First-principles data

* Ta-Al compound TaAl2 [#65]: DFT (LDA) mean density of states in a window of roughly ±0.2 eV centred on EF 0.449 states/eV per atom
* yttrium aluminum selenide Y3AlSe2 [#71], (001) facet, 12.7 Å thick film: DFT (LDA) mean density of states in a window of roughly ±0.2 eV centred on EF 0.242 states/eV per atom
* Ti2TaNb3 [P-1], (100) surface, 10.4 Å film: DFT-PBEsol mean density of states in a window of roughly ±0.2 eV centred on EF 1.415 states/eV per atom
* ordered Zr0.5Ti0.5Pd, (110) surface slab, around 13 Å in thickness, indices relative to the ordered structure's axes: DFT-r2SCAN mean density of states in a window of roughly ±0.2 eV centred on EF 0.903 states/eV per atom